| formula | symmetry | case | functional | remark | result |
|---|---|---|---|---|---|
| CsPSSe2 | Immm | - | MS1 | - | hole mass (harmonic mean over directions) 1.221 m_e |
| Ba2CuAgCd2S5 | Cm | - | AM05 | - | hole mass (harmonic mean over directions) 0.678 m_e |
| Sr2Bi2O2Se3 | C2/m, #12 | +1.5% (001) biaxial strain | r²SCAN | doubtful | hole mass (harmonic mean over directions) 0.475 m_e |
| Al4GeSiO10 | Amm2, #38 | - | r2SCAN+D3(BJ) | - | hole mass (harmonic mean over directions) 2.093 m_e |
| ordered P2Se0.25S0.75 | Cm, #8 | - | r2SCAN+rVV10 | - | hole mass (harmonic mean over directions) 0.291 m_e; energy of mixing from P2Se and P2S in the P21/m structure 0.061 meV/atom |
| Mg4Bi2O | I4/mmm | - | r²SCAN | doubtful: the gap is so narrow that the bands may be inverted | hole mass (harmonic mean over directions) 0.276 m_e |
| TlAgMnSnCl6 | R3, #146 | - | PBEsol | - | hole mass (harmonic mean over directions) 0.866 m_e; largest spin moment on one atom 4.361 μB; median energy of the optical transitions 5.899 eV |
| InGa3Al4N8 | P3m1, #156 | at a pressure of 3 GPa | GLLB-SC | - | hole mass (harmonic mean over directions) 0.827 m_e |
| Na2InGaSe4 | I-4 | - | AK13 | - | hole mass (harmonic mean over directions) 1.073 m_e |
| GaSc2AlN4 | Pmmm | - | TASK | - | hole mass (harmonic mean over directions) 0.359 m_e |
| Rb2AsPSe6 | Imm2 | - | HLE16 | - | hole mass (harmonic mean over directions) 1.444 m_e |
| CuHg2AlTe4 | I-4 | - | r2SCAN+D3(BJ)-ATM | - | hole mass (harmonic mean over directions) 0.133 m_e |